crystal & symmetry & theory & result \\
\hline
BaZnSi & P63/mmc & MACE-MPA-0 (machine-learned potential) & conventional cell volume (Z = 2) 164.5 Å³ \\
Sc2InAlN4 & P4mm & HISS & conventional cell volume 86.73 Å³; number of atoms in the cell 8 \\